Calculated properties

## Li2CuGaF6 in C2/m
r²SCAN results
remark: without LO-TO splitting
maximum zone-center phonon frequency (no LO-TO splitting): 574 cm-1

## YNiGa5 in P4/mmm
r²SCAN results
superconducting gap parameter Δ: 0.12 meV
London length λL: 41 nm
coherence length ξ: 920 nm
electronic specific heat coefficient γ including electron-phonon enhancement: 8.5 mJ/(K² mol of formula units)
total DOS at the Fermi level (both spins): 0.35 per eV per atom
ωp: 5.9 eV

## monoclinic indium iridium oxide InIrO4 in P2/c, #13, calculated at 600 K
r²SCAN results
frequency at which the normalised accumulated lattice thermal conductivity for 100 nm crystallites reaches 50%: 81 cm-1
frequency at which the normalised accumulated lattice thermal conductivity for 100 nm crystallites reaches 90%: 210 cm-1

## orthorhombic titanium tin oxide Ti3SnO8 in Immm, #71, holes
HSE06 + SOC results
thermoelectric power at 300 K and a carrier density of 1e+18 cm⁻³: 574 μV/K
thermoelectric power at 300 K and a carrier density of 1e+19 cm⁻³: 377 μV/K
thermoelectric power at 300 K and a carrier density of 1e+20 cm⁻³: 188 μV/K
thermoelectric power at 300 K and a carrier density of 1e+21 cm⁻³: 53 μV/K

## interface between Ca5Ge3 and SiGe (100)
r²SCAN results
interface energy per unit area: 0.158 J/m²

## monoclinic lithium indium protactinium selenide LiIn2PaSe4 in P2/m, #10
r²SCAN+rVV10 results
heat of formation: -1.03 eV per atom

## rhombohedral tin hafnium oxide SnHfO3 in R3m, #160
GGA-PBEsol results
conduction-band effective mass: 0.38 m0

## SiC3 in F-43m
r²SCAN results
heat of formation: 0.94 eV per atom